crystal & symmetry & measured & theory & remark & formation energy from the elements [eV atom⁻¹] \\
\hline
ordered In$_{0.75}$Al$_{0.25}$N & #121 & - & r²SCAN+rVV10 & - & -0.50 \\
As4 Cu3 Sr2 Zn1 & #115 & - & DFT (r2SCAN) & - & -0.64 \\
FeTe3 & P21/m & - & r²SCAN+rVV10 & doubtful: it includes the strain energy of another functional's geometry & 0.17 \\
C2 Cu1 Sn1 Zr4 & #187 & - & DFT (r2SCAN) & - & -0.66 \\
YScB4 & P6/mmm & - & DFT (r2SCAN) & - & -0.75 \\
V3Fe2 & C2/m & - & r²SCAN+rVV10 & - & 0.07 \\
YNiZn4 & Cccm & - & DFT (r2SCAN) & - & -0.35 \\
tetragonal SrSnO3 & I4/mcm & - & DFT (LDA) & - & -2.64 \\
ZrPt3S8 & P-3m1 & - & r²SCAN+D3(BJ) & - & -0.84 \\
CuAu-type CuInSe$_2$ & - & CuInSe2 (I-42d): formation enthalpy = -200 kJ/mol, or -0.52 eV/atom & MS2 & - & -0.39 \\
In1 La2 Rh2 & #127 & - & DFT (r2SCAN) & - & -0.78 \\
TiS2 & P63/mmc & TiS2 (A (low-temperature solid), P-3m1): formation enthalpy = -407.1 kJ/mol, or -1.4064 eV/atom (298 K) & rSCAN & doubtful: it includes the strain energy of another functional's geometry & -1.36 \\
Sc1 Se3 Sn1 & #148 & - & r²SCAN+rVV10 & - & -1.13 \\
SnPb9Si2 & P-4m2 & - & hybrid DFT (HSE06) & doubtful: it includes the strain energy of another functional's geometry & 0.32 \\
Mo2 O3 & #182 & - & r²SCAN+U & - & -1.82 \\
Bi1 In3 Te3 & #8 & - & r²SCAN+rVV10 & - & -0.29 \\
Pa2AgAl3 & P63/mmc & - & DFT (r2SCAN) & - & -0.27 \\
Cr5 In1 Se8 & #12 & - & DFT (r2SCAN) & - & -0.79 \\
Ag6 Au1 Te4 & #8 & - & r²SCAN+rVV10 & - & -0.02 \\
ordered Cd$_{0.2}$Hg$_{0.4}$Zn$_{0.4}$S & #119 & - & MACE-MPA-0 (machine-learned potential) & - & -0.49 \\
As2 La1 Pd2 Sr1 & #44 & - & MACE-MPA-0 (machine-learned potential) & - & -1.13 \\
Cs3 H1 O8 Se2 & #11 & - & DFT (r2SCAN) & - & -1.39 \\
Al1 Bi1 K1 & #14 & - & DFT (r2SCAN) & - & -0.27 \\
Cu1 N4 Na3 O12 & #148 & - & r²SCAN+U+rVV10 & - & -0.91 \\
K1 Na1 O4 Zn3 & #8 & - & MACE-MPA-0 (machine-learned potential) & - & -1.53 \\
Au2 Bi2 Cs2 Sr1 & #141 & - & r²SCAN+rVV10 & - & -0.45 \\
O8 S2 Tl1 Y1 & #164 & - & DFT (r2SCAN) & - & -2.05 \\
In1 Li2 Sb1 Se4 & #119 & - & MS-B86bl & - & -0.68 \\
K4 O5 Se2 V2 & #12 & - & DFT (r2SCAN) & - & -2.11 \\
La2NiPd & P21/m & - & DFT (r2SCAN) & - & -0.54 \\
LuSeO3F & P21/m & - & DFT (r2SCAN) & - & -2.54 \\
Ag8 Ni1 & #139 & - & SCAN & doubtful: it includes the strain energy of another functional's geometry & 0.10 \\